Simulation summary

Crystal	Symmetry	Functional	Remark	Result
Y6MgAg5	Immm	r2SCAN meta-GGA	-	field gradient Vzz (Mg) -0.31 ×10²¹ V/m²; field gradient's asymmetry (Mg) 0.33; quadrupole coupling size (Mg) 1.50 MHz; highest NQR line (Mg) 0.441 MHz
ordered Hf0.25Zr0.75Al2	No. 160	r2SCAN meta-GGA	-	electrons per atom (filled shells, Hf 5d) 3.1; band centre from the Fermi level (filled shells, Hf 5d) -1.93 eV; electrons per atom (filled shells, Zr 4d) 3.2; band centre from the Fermi level (filled shells, Zr 4d) -1.79 eV; electrons per atom (filled shells, Al 3p) 2.3; band centre from the Fermi level (filled shells, Al 3p) -3.86 eV
O2RbTb	No. 166	r²SCAN shifted to the HSE06 gap	4f levels left out	onset of direct absorption at 1 per μm 5.21 eV; theoretical onset above band gap 0.17 eV; onset of direct absorption at 10 per μm 5.50 eV; direct absorption at 589 nm 0.00 per μm; efficiency of an ideal solar cell 0.5 μm thick by direct absorption 0.0 %
In3OCl7	P3m1	r²SCAN+SOC	-	valence spin splitting 2 meV; conduction spin splitting 0.00 meV